Simulation summary

MgMo2S4 (No. 227); r²SCAN; conventional cell volume: 1063 Å³; number of atoms in the cell: 56
Ge2CdBr6 (No. 162); LDA; volume of the unit cell: 236.8 Å³; number of atoms in the cell: 9; volume per atom: 26.31 Å³
ordered Mg0.5Zn0.5F2 (No. 65); PBE+D4; cell volume (12 atoms): 141.5 Å³; volume per atom: 11.79 Å³
MnPtAl (No. 194); vdW-DF-cx; volume of the conventional unit cell (6 atoms): 85.87 Å³; volume per atom: 14.31 Å³
SnGe2SiO8 (Imm2); rigid-ion Morse (force field); cell volume: 234.5 Å³; number of formula units Z: 2
KLiBeF4 (P63); r2SCAN+rVV10; unit cell volume: 183.8 Å³; number of atoms in the cell: 14; volume per atom: 13.13 Å³
Ru2Ge3 (No. 116); PET-OMat-S (machine-learned potential); conventional cell volume (20 atoms): 312.0 Å³
Ca2AuAs (R3m); GGA-PBEsol; unit cell volume (hexagonal axes, 12 atoms): 324.7 Å³